Simulation summary

According to PBEsol, CdOsBr$_{6}$ [R$\bar{3}$, rhombohedral] has a unit cell volume (hexagonal axes, 24 atoms) of 619.8 Å³.
According to PBE, La$_{4}$Rh$_{3}$Te$_{4}$ [Imm2, orthorhombic] has a unit cell volume of 589.6 Å³ and a number of atoms in the cell of 22.
At the r2SCAN level, strontium ferrate(IV) [P6$_{3}$/mmc, hexagonal] shows a unit cell volume (30 atoms) of 343.5 Å³ and a volume per atom of 11.45 Å³.
According to PBE, L12 TiCo$_{3}$ has a unit cell volume of 46.73 Å³ and a number of atoms in the cell of 4.
At the r2SCAN level, La$_{6}$IrPd$_{5}$ [Immm, orthorhombic] shows a unit cell volume (24 atoms) of 584.6 Å³ and a volume per atom of 24.36 Å³.
At the SevenNet-0 (machine-learned potential) level, ordered Ta$_{0.5}$Nb$_{0.5}$Ru$_{2}$Pt [I4/mmm, tetragonal] shows a unit cell volume of 242.8 Å³ and a number of atoms in the cell of 16.
According to HSE06, Zn$_{3}$SnSe$_{4}$ [I$\bar{4}$2m, tetragonal] has a unit cell volume of 423.3 Å³ and a number of formula units Z of 2.
According to vdW-DF3-opt2, irarsite (IrAsS) [P213] has a unit cell volume (12 atoms) of 198.2 Å³ and a volume per atom of 16.52 Å³.
At the PET-OMAD-S (machine-learned potential) level, AgPO3 [C2/m] shows a unit cell volume (Z = 4) of 218.1 Å³.
At the PBEsol level, Hg2K2STeSe [No. 8] (remark: doubtful) shows a unit cell volume (Z = 2) of 438.2 Å³ and a volume per atom of 31.30 Å³.
According to PET-OMat-S (machine-learned potential), In$_{4}$Ga$_{3}$P$_{6}$As [R3m, rhombohedral] has a unit cell volume (hexagonal axes, 42 atoms) of 1028 Å³.
According to PBEsol, Fe$_{9}$SnSi$_{2}$ [Immm, orthorhombic] has a unit cell volume (Z = 2) of 271.7 Å³ and a volume per atom of 11.32 Å³.
At the PBEsol level, sodium yttrium oxide [P6$_{3}$/mmc, hexagonal] shows a unit cell volume (8 atoms) of 110.9 Å³.
At the r2SCAN+rVV10 level, magnesium dihydroxide [Cm, monoclinic] shows a unit cell volume (30 atoms) of 232.5 Å³.
According to r2SCAN, HfMn$_{6}$Ga$_{2}$Sn$_{4}$ [P6/mmm, hexagonal] has a unit cell volume (Z = 1) of 231.4 Å³ and a volume per atom of 17.80 Å³.
At the HISS level, Ti$_{2}$Rh [I4/mmm, tetragonal] shows a unit cell volume (6 atoms) of 89.62 Å³.
According to r2SCAN, cubic SrTiO3 [Pm-3m] has a unit cell volume (5 atoms) of 59.65 Å³.
At the LDA level, GeSSe [Pccm, orthorhombic] shows a unit cell volume (12 atoms) of 296.2 Å³.
According to r2SCAN+rVV10, C$_{3}$H$_{14}$N$_{2}$O$_{11}$S$_{2}$U [P2/c, monoclinic] has a unit cell volume of 611.2 Å³, a number of atoms in the cell of 66 and a volume per atom of 9.260 Å³.
At the r2SCAN level, Hf4PtCu [Cmmm] shows a unit cell volume of 228.0 Å³ and a number of atoms in the cell of 12.
At the SCAN+rVV10 level, Be$_{2}$Ge$_{2}$PBiAs$_{2}$ [C2, monoclinic] shows a unit cell volume of 330.0 Å³ and a number of atoms in the cell of 16.
According to PBEsol+U, TiGeO$_{4}$ [Cm, monoclinic] has a unit cell volume of 281.4 Å³ and a number of formula units Z of 4.
According to r2SCAN+U+rVV10, rubidium copper trichloride [C2/c, monoclinic] has a unit cell volume of 493.4 Å³ and a number of formula units Z of 4.
At the r2SCAN+U level, Cu2MoO5 [C2/m] shows a unit cell volume of 428.8 Å³ and a number of formula units Z of 4.